First-principles data

crystal  space group  functional  result
ZrTiGe  #129  r2SCAN  unit cell volume 108.9 Å³; number of formula units Z 2
SbBr₂F  #4  r2SCAN+D4  unit cell volume 228.6 Å³; number of formula units Z 2
HfZrSnTe₆  #149  r2SCAN+D3(BJ)  cell volume V (Z = 1) 285.0 Å³; volume per atom 31.66 Å³
NaWO₃  #204  r2SCAN  unit cell volume (Z = 8) 459.2 Å³; volume per atom 11.48 Å³
inverse Heusler Fe₂NiSi  -  r2SCAN  unit cell volume (Z = 4) 177.9 Å³
cubic GeTe  #225  revPBE  unit cell volume 222.4 Å³; number of atoms in the cell 8
AlGa4PAs4  Cm  GFN1-xTB (tight binding)  unit cell volume (20 atoms) 463.7 Å³
HfSi₃O₈  #5  PBE  unit cell volume 399.3 Å³; number of formula units Z 2; volume per atom 16.64 Å³